At the r2SCAN level, Pt7Cu (Fm-3m, #225) shows a formation energy from the elements of -0.1 eV per atom.

At the r²SCAN+U level, Cu3MnO4 (P-43m, #215) shows a formation energy from the elements of -0.9 eV per atom.

At the r²SCAN+rVV10 level, Mg2TeS (I-42d) shows a formation energy from the elements of -1.3 eV per atom.

At the PBEsol level, Mg2RhAl3 (R-3m, #166) shows a formation energy from the elements of -0.4 eV per atom.